Calculated properties

When Au2Bi2YEuCeCaO12 (space group No. 1) is calculated with DFT (PBEsol) (remark: the magnetic order is undecided), the magnetization M is 0.3 μ_B/atom.
When C49 zirconium disilicide is calculated with r2SCAN meta-GGA (remark: without LO-TO splitting), the highest Γ-point phonon frequency is 452 cm-1.
We ran r2SCAN meta-GGA on GdSbS (space group No. 129) and found that its magnetization M is 0.0 μ_B/atom.
We ran r2SCAN+rVV10 on the SrZn2As2(10-11)/Cu2HgSiSe4(010) interface and found that its work of separation W_sep is 0.473 J/m², its shortest nearest-neighbour distance across the interface is 2.32 angstrom and its interfacial dipole shift is -0.395 eV.
We ran HSE06 hybrid DFT on Co2IrSi3 (space group P4/mmm) (on the lattice of Ru2IrSi3) and found that its N(E) within ~0.2 eV of EF is 0.240 states/eV per atom, its spin polarisation near the Fermi level is 53.64 % and its maximum atom-resolved spin moment is 1.357 Bohr magnetons.
We ran r2SCAN meta-GGA on CsTcCoP2 (space group I-4m2) and found that its calculated electronic band gap is 0.0 eV.
When a-Ta0.55Al0.25La0.13Si0.07Ox is calculated with r2SCAN+rVV10 (remark: a learned potential made the glass; this method failed its lab check; its conductivities tend to be low), the thermal conductivity at 600 K from Allen-Feldman theory is 0.834 W/(m·K).
We ran HSE06 hybrid DFT on FeLaRaO4 (space group No. 107) and found that its calculated smallest direct band-gap energy Eg,dir is 3.59 eV and its calculated E_gap with SO coupling is 3.55 eV.